r²SCAN gives Zr2TiN2 [C2/m] a volume of the unit cell of 269.9 Å³ and a number of formula units Z of 4.
r²SCAN+rVV10 gives half-Heusler BiCePt a volume of the unit cell (Z = 4) of 318.8 Å³.
r²SCANh gives AlHf₂N MAX phase a volume of the unit cell of 124.7 Å³ and a number of atoms in the cell of 8.
r²SCAN+U+rVV10 predicts that Rh2O3(II)-type iron sesquioxide has a volume of the unit cell (20 atoms) of 195.8 Å³.
r²SCAN+U predicts that Cr₇Fe₃O₁₆ [P1, triclinic] has a volume of the unit cell of 257.9 Å³ and a number of atoms in the cell of 26.
PET-OMat-S (machine-learned potential) gives CoMnMo₂V₂ [C2/m, monoclinic] a volume of the unit cell of 158.4 Å³, a number of formula units Z of 2 and a volume per atom of 13.20 Å³.
r²SCAN+rVV10 predicts that C₁₃H₁₅ClN₂O₆ [P2₁, monoclinic] has a volume of the unit cell (Z = 2) of 695.6 Å³.
rev-vdW-DF2 predicts that Cu₂SSnTe₃Zn [P1, triclinic] has a volume of the unit cell of 219.0 Å³ and a number of formula units Z of 1.